Calculated properties

crystal; symmetry; system; theory; remark; result
hexagonal Sc3PtGa3Ge2; P-62m; -; r2SCAN; metallic, and in good metals electrons carry most of the heat; "K/G 2.40; longitudinal speed of sound 4.77 km/s; transverse sound velocity 2.47 km/s; mean acoustic wave velocity 2.76 km/s; Debye temperature (ΘD) 317 K; minimum lattice thermal conductivity 0.80 W m⁻¹ K⁻¹"
tetragonal MgCdSi2P4; I-4; point defect Cd_Mg, at the chemical potential limit most favorable to the defect; r²SCAN with HSE06 band edges; -; "formation energy at the VBM for charge state +2 0.78 eV; formation energy at the VBM for charge state +1 0.27 eV; formation energy at the VBM for charge state 0 0.04 eV"
monoclinic InNbO4; -; point defect N_O, Wyckoff site 4g, x = 0.29, y = 0.4, z = 0.06; HSE06; -; "zero-phonon line for electron capture in charge state 0 2.77 eV; Franck–Condon shift for electron capture at charge 0 1.31 eV; average phonon energy for electron capture in charge state 0 59 meV; lower bound to the Huang-Rhys S factor for electron capture at a centre in charge state 0 22.2; classical energy barrier to non-radiative electron capture by the defect in charge state 0 0.41 eV; emission peak energy for radiative electron capture in charge state 0 1.46 eV"
monoclinic V8CrTa; C2/m; -; MACE-MPA-0 (machine-learned potential); without LO-TO splitting; highest Γ-point phonon frequency 246 cm⁻¹
amorphous Ge34Sb31Te35; -; -; r²SCAN+rVV10; "a learned potential made the glass; this method failed its lab check; its conductivities tend to be low"; κAF at 600 K 0.160 W m⁻¹ K⁻¹
Sc3AgAu; Cmcm; -; r2SCAN; -; "shear modulus 35.7 GPa; modulus of elasticity in tension 94.1 GPa; Poisson ratio (ν) 0.32; theoretical density 7.06 g/cc; incompressibility K 86.1 GPa; universal elastic anisotropy index 0.57"
tetragonal FePt4Ag; P4/mmm; -; r2SCAN; -; "saturation magnetisation μ_0M_s 0.53 T; spin polarization at the Fermi level -28 %"
RbAg2IBr2; P21/m; -; r²SCAN+rVV10; -; "distance to the convex hull 14 meV atom⁻¹; atomisation energy per atom 2.82 eV per atom; theoretical density 5.08 g/cc; spin-orbit-corrected formation energy per atom -0.883 eV per atom"